Computed values

Ba1 F8 Sr1 Zn2 in I-4 was studied in DFT-r2SCAN, where its field gradient Vzz (Ba) equals -5.07 ×10²¹ V/m², its field gradient's asymmetry (Ba) equals 0.00, its quadrupole coupling size (Ba) equals 28.9 MHz, its highest NQR line (Ba) equals 14.5 MHz, its field gradient Vzz (Sr) equals -1.47 ×10²¹ V/m² and its field gradient's asymmetry (Sr) equals 0.00.

Within r2SCAN, without spin-orbit coupling, over all directions, Cd1 S1 Se1 Zn1 in P2221 is found to have a mean electron mass of 0.15 electron masses.

Within DFT-r2SCAN, HfIrPt in Cmcm is found to have a states at the Fermi level of 0.59 per eV per atom.

Within PET-OMat-S (machine-learned potential), IrCoNi2Al4 in Amm2 is found to have a volume of 12.4 Å³ per atom.

Within DFT-HSE06, Zn3BeSe4 in I-42m is found to have a calculated band gap of 3.04 eV.

amorphous Sb25Ag7Ge7Se61 was studied in r2SCAN with HSE06's shift (remark: a learned potential made the glass), where its refractive index at 1550 nm equals 3.156.

Sr2CrTaO6 in Fm-3m (spins alternating (001) planes) was studied in r2SCAN0, where its largest spin moment on one atom equals 2.831 μB.

Al1 N2 Zn1 Zr4 in P-6m2 was studied in DFT-r2SCAN, where its field gradient Vzz (Zn) equals -11.3 ×10²¹ V/m², its field gradient's asymmetry (Zn) equals 0.00, its quadrupole coupling size (Zn) equals 33.4 MHz, its highest NQR line (Zn) equals 10.0 MHz, its field gradient Vzz (Al) equals -5.04 ×10²¹ V/m² and its field gradient's asymmetry (Al) equals 0.00.

Within DFT-HSE06, Nb6 S8 Sn1 in P-3 is found to have a calculated band gap of 0.00 eV.

Within DFT (LDA), the Sc_Ga^{0} defect (site 2 of 3) in Ga3 Pd1 Sc4 in Pmm2 (32-atom cell) is found to have a density of states within about 0.4 eV of the Fermi level of 0.874 states/eV per atom.

Measurements on Bi2 S4 Sn1 (hexagonal) find a band gap of 0.54 eV. Within DFT-HSE06, Bi2 S4 Sn1 in C2/m is found to have a calculated least direct gap of 1.14 eV, a calculated band gap with spin-orbit coupling of 0.46 eV and a calculated least direct gap with spin-orbit coupling of 0.74 eV.

Nb2Zn in P4/nmm was studied in DFT (LDA), where its density of states within about 0.2 eV of the Fermi level equals 0.884 states/eV per atom.